YScGe2 [Amm2]; DFT-LDA; unit cell volume (8 atoms) 158.3 Å³; volume per atom 19.79 Å³
Ge₂SiN₄ [P2₁/m, monoclinic]; SevenNet-l3i5 (machine-learned potential); volume of the conventional unit cell 167.6 Å³; number of atoms in the cell 14; volume per atom 11.97 Å³
In₂GaN₃ [Cmc2₁, orthorhombic]; r²SCAN+rVV10; volume of the unit cell (Z = 4) 333.8 Å³
RhNi₂ [P3̄m1, trigonal]; MACE-MPA-0 (machine-learned potential); unit-cell volume 36.85 Å³; number of atoms in the cell 3; volume per atom 12.28 Å³
Mg2Pt2Si3 [C2/m]; DFT (r2SCAN); unit cell volume (14 atoms) 222.4 Å³
Zr6Ag3Al2In [Cmmm]; HSE03; volume of the conventional unit cell (24 atoms) 478.3 Å³
BaZn₂GaSn [I4mm, tetragonal]; hybrid DFT (HSE06); unit cell volume (Z = 2) 241.6 Å³
LaLuO3 [Imma]; DFT (PBEsol); cell volume 290.8 Å³; number of formula units Z 4
CGe [I212121]; PET-MAD-S 1.6 (machine-learned potential); unit cell volume (16 atoms) 196.1 Å³; volume per atom 12.26 Å³
C₂H₆Zn [P2₁/c, monoclinic]; rVV10 (remark: doubtful: two programs disagree under rVV10); cell volume V 345.3 Å³; number of formula units Z 4
zinc-blende gallium antimonide [F4̄3m, cubic]; MACE-MPA-0 (machine-learned potential); cell volume V 238.7 Å³; number of formula units Z 4
CsYPtTe₃ [P2₁/m, monoclinic]; r²SCAN+rVV10; unit-cell volume 414.0 Å³; number of atoms in the cell 12